First-principles data

Q: What does HSE03 give for HfAu4Zn (Cmmm)?
A: The cell volume V (Z = 2) is 210.9 Å³ and the volume per atom is 17.57 Å³.

Task: estimate the DFT (r2SCAN) result for CsMgF3 (P63/mmc).
Answer: conventional cell volume 177.5 Å³ and number of atoms in the cell 10

Q: What does DFT (r2SCAN) give for PtCu4 (I4/m)?
A: The unit cell volume is 123.3 Å³ and the number of atoms in the cell is 10.

Q: What does DFT (r2SCAN) give for Ba2IrO4 (I4/mmm)?
A: The unit-cell volume (14 atoms) is 215.2 Å³.